Compound; Symmetry; Functional; Result
Co5Ir; Cmmm; r2SCAN meta-GGA; "worst-axis resistivity scaling figure of merit ρ0 × λ 7.93 ×10⁻¹⁶ Ω m²; transport spin polarization Pt 20 %"
Cs5Rb2Au5; C2/m; r2SCAN meta-GGA; worst-axis resistivity scaling figure of merit ρ0 × λ 93.7 ×10⁻¹⁶ Ω m²
AuTe2Se; C2/m; r2SCAN+rVV10; worst-axis resistivity scaling figure of merit ρ0 × λ 15.2 ×10⁻¹⁶ Ω m²
Y2Bi; I4/mmm; r2SCAN+rVV10; "worst-axis resistivity scaling figure of merit ρ0 × λ 34.2 ×10⁻¹⁶ Ω m²; transport spin polarization Pt 32 %"
Y2Pd5Ga5; Pmmm; r2SCAN meta-GGA; worst-axis resistivity scaling figure of merit ρ0 × λ 14.7 ×10⁻¹⁶ Ω m²
V3Mn4Ge; Pmmm; r2SCAN meta-GGA; "worst-axis resistivity scaling figure of merit ρ0 × λ 26.3 ×10⁻¹⁶ Ω m²; transport spin polarization Pt 95 %"
Sr2Ag3In4Ge; P-4m2; r2SCAN meta-GGA; worst-axis resistivity scaling figure of merit ρ0 × λ 31.5 ×10⁻¹⁶ Ω m²
La8GaSn2; C2/m; r2SCAN meta-GGA; "worst-axis resistivity scaling figure of merit ρ0 × λ 38.0 ×10⁻¹⁶ Ω m²; transport spin polarization Pt 7 %"
NiIrSn2; P-3m1; r2SCAN meta-GGA; worst-axis resistivity scaling figure of merit ρ0 × λ 15.6 ×10⁻¹⁶ Ω m²
BaNiPtGe2; I-4m2; r2SCAN meta-GGA; worst-axis resistivity scaling figure of merit ρ0 × λ 31.4 ×10⁻¹⁶ Ω m²
La3P2Te; P-3m1; r2SCAN+rVV10; worst-axis resistivity scaling figure of merit ρ0 × λ 106 ×10⁻¹⁶ Ω m²
LaPd8Pt4; I4/mmm; r2SCAN meta-GGA; worst-axis resistivity scaling figure of merit ρ0 × λ 15.5 ×10⁻¹⁶ Ω m²
ordered PdSn0.5Ge0.5; P21/m; r2SCAN meta-GGA; worst-axis resistivity scaling figure of merit ρ0 × λ 19.3 ×10⁻¹⁶ Ω m²
YScRhPt; P4mm; r2SCAN meta-GGA; worst-axis resistivity scaling figure of merit ρ0 × λ 12.5 ×10⁻¹⁶ Ω m²
Sr2YZn4Si4; Immm; r2SCAN meta-GGA; worst-axis resistivity scaling figure of merit ρ0 × λ 56.8 ×10⁻¹⁶ Ω m²
La3B4; Immm; r2SCAN meta-GGA; "worst-axis resistivity scaling figure of merit ρ0 × λ 49.9 ×10⁻¹⁶ Ω m²; transport spin polarization Pt 1 %"